With r2SCAN+U, we obtain for Ba2AcPuO6 in No. 14 a volume of the conventional unit cell of 360.6 Å³, a number of atoms in the cell of 20 and a volume per atom of 18.03 Å³.

Calculations on Ta3Rh in No. 225 with GGA-PBEsol yield a volume of the conventional unit cell (Z = 4) of 263.5 Å³.

Calculations on Cd3SnTe4 in P4/mmm with GGA-PBEsol yield a volume of the conventional unit cell (8 atoms) of 223.4 Å³.

With r²SCAN, we obtain for MgAu3Al2 in P4/mmm a volume of the conventional unit cell of 99.36 Å³ and a number of formula units Z of 1.